Lu2ZnZrO6 in P21/c | HSE06 | cell volume V: 244.4 Å³ | number of atoms in the cell: 20
Ag2 Al1 F6 Na1 in No. 148 | MS-B86bl | conventional cell volume (hexagonal axes, Z = 3): 402.9 Å³ | volume per atom: 13.43 Å³
Pd in Fm-3m | GFN1-xTB (tight binding) | cell volume V (4 atoms): 63.37 Å³
Al7 Pt3 in No. 229 | EAM (force field) | volume of the unit cell (40 atoms): 671.8 Å³
wurtzite indium nitride in No. 186 | LAK | volume of the conventional unit cell: 64.87 Å³ | number of formula units Z: 2
TaW2 in I4/mmm | EAM (force field) | cell volume V (6 atoms): 98.65 Å³ | volume per atom: 16.44 Å³
Fe2Al in I4/mcm | r2SCAN | cell volume (12 atoms): 156.2 Å³
TiMoN2 in P-3m1 | PBE | conventional cell volume (4 atoms): 39.60 Å³
silver zinc tin sulfide in No. 5 | MACE-MPA-0 (machine-learned potential) | volume of the conventional unit cell: 378.3 Å³ | number of atoms in the cell: 16
As3 B5 N2 in No. 160 | SevenNet-0 (machine-learned potential) (remark: doubtful: it relaxed to a cell whose proportions differ from the given one's by over 8%) | volume of the unit cell (hexagonal axes, Z = 3): 310.7 Å³
Al1 Bi15 O48 Sc16 in No. 146 | r2SCANh | conventional cell volume (hexagonal axes, Z = 3): 3209 Å³ | volume per atom: 13.37 Å³
Al1 Ga1 S2 Se1 in No. 8 | PBEsol | volume of the conventional unit cell: 224.5 Å³ | number of formula units Z: 2
Mo1 Re1 Se8 W2 in No. 156 | PBE+D3(BJ) | unit-cell volume (Z = 1): 235.4 Å³
Cs2 F5 O1 Sb1 in No. 107 | LDA | cell volume V (18 atoms): 358.4 Å³ | volume per atom: 19.91 Å³
Cu3 O5 Si1 in No. 36 | r2SCAN | volume of the unit cell: 430.9 Å³ | number of formula units Z: 4 | volume per atom: 11.97 Å³
O6 Pt2 Zr1 in No. 162 | BLYP | conventional cell volume: 109.6 Å³ | number of formula units Z: 1